r2SCAN run on ZnIn (P2_1/m, monoclinic) finished: formation energy = 0.04 eV per atom
r2SCAN+U run on Co4TeO8 (P-1) finished: formation energy = -1.15 eV per atom
r2SCAN run on Rb2MoF4Br2 (I4/mmm, tetragonal) finished: formation energy = -2.45 eV per atom
HSE06 run on Li3V5O8 (R-3m, rhombohedral) finished: formation energy = -2.56 eV per atom
r2SCAN run on Sr2Au3In4Ga (P-4m2, tetragonal) finished: formation energy = -0.58 eV per atom
r2SCAN run on In3PO4 (P6_3, hexagonal) finished: formation energy = -1.65 eV per atom
HSE06 run on NaAgGa2O4 (I-4, tetragonal) finished: formation energy = -1.59 eV per atom
r2SCAN+U run on MgFe3(PO4)3 (P1, triclinic) finished: formation energy = -2.27 eV per atom
r2SCAN run on Ag7VF12 (R-3) finished: formation energy = -1.69 eV per atom
r2SCAN+rVV10 run on Ba3P4 (Fdd2, orthorhombic) finished: formation energy = -1.19 eV per atom
r2SCAN run on Hf6IrSb2 (P-62m, hexagonal) finished: formation energy = -0.67 eV per atom
HSE06 run on P4Te3 (R-3m) (remark: doubtful: it includes the strain energy of another functional's geometry) finished: formation energy = 0.32 eV per atom
r2SCAN+U run on CuMnVO4 (Cmcm, orthorhombic) finished: formation energy = -1.93 eV per atom
optB88-vdW run on delta-molybdenum mononitride (P6_3mc, hexagonal) finished: formation energy = -0.59 eV per atom; vs observed: MoN (phase not stated): formation enthalpy = -70 kJ/mol
r2SCAN+SOC run on Pb5Se4Te (I4/mmm, tetragonal) (remark: doubtful: it includes the strain energy of another functional's geometry) finished: formation energy = -0.52 eV per atom
r2SCAN+rVV10 run on HfPt2Se4Te2 (P-3m1, trigonal) finished: formation energy = -0.78 eV per atom